[LAK] ordered W0.25Mo0.75Se0.5Te1.5 (Cm, no. 8), neutral selenium-on-tellurium antisite (Se_Te) (site 4 of 6), 24-atom supercell, referenced to the pure elements (remark: doubtful: it includes the strain energy of another functional's geometry): ΔEf = -0.8 eV
[PBEsol] LiZn2AlO4 (I-42m, no. 121): average volume per atom = 11 Å³/atom
[HSE06] Cm2GeBr2 (P-3m1, no. 164): computed energy gap = 0.5 eV
[SevenNet-l3i5 (machine-learned potential)] Ru6CoNi3 (P4mm, no. 99): lowest zone-centre optic mode frequency (negative when imaginary) = 48.22 cm-1
[r2SCAN] Mn3Pt4Ga (I4/mmm, no. 139): principal EFG component Vzz at the Ga site = 0.72 ×10²¹ V/m², EFG asymmetry parameter η at the Ga site = 0.17, magnitude of the Ga quadrupole coupling constant = 2.98 MHz, highest nuclear quadrupole resonance frequency of gallium = 1.50 MHz
[r2SCAN] MgPdAgGe (F-43m): ħω_p (intraband, unscreened) = 6.21 eV, lowest plasmon energy ħω_pl = 12.69 eV, fraction of incident sunlight absorbed by an opaque specimen = 39 %, visible transmittance T_vis at a film thickness of 10 nm = 26 %, mean interband ε″ (800–2500 nm) = 19
[r2SCAN] Zr5Ge2Te (I4/mcm, no. 140): mean interband ε″ (800–2500 nm) = 32
[r2SCAN+rVV10] K2LaBiTe4 (P2/m, no. 10): hull distance = 11 meV per atom, cohesive energy of the solid = 3.56 eV per atom, volumetric mass density = 5.19 g/cc, spin-orbit-corrected formation energy per atom = -1.190 eV per atom
[r2SCAN+rVV10] TiSnTe2 (R-3m, no. 166): Ti 3d orbital occupancy per atom = 2.9, barycentre of the filled part of the Ti 3d band referenced to the Fermi energy = -2.26 eV, Sn 5s orbital occupancy per atom = 1.8, barycentre of the filled part of the Sn 5s band referenced to the Fermi energy = -6.57 eV, Sn 5p orbital occupancy per atom = 2.1, barycentre of the filled part of the Sn 5p band referenced to the Fermi energy = -2.51 eV
[r2SCAN] Fe3Pd2Pt2 (C2/m): μ_Pd = 0.24 μ_B, μ_Pt = 0.42 μ_B
[r2SCAN+U] NaBa2Ni3O6 (C2/m, no. 12): bulk/shear modulus ratio = 2.18, longitudinal elastic wave velocity (vl) = 4.97 km/s, vt = 2.65 km/s, average elastic wave velocity vm = 2.96 km/s, Debye temperature = 366 K, minimum lattice thermal conductivity = 0.99 W/m·K
[AM05] ordered In0.25Ga0.75Sb0.5As0.5 (Amm2, no. 38): computed energy gap = 0.0 eV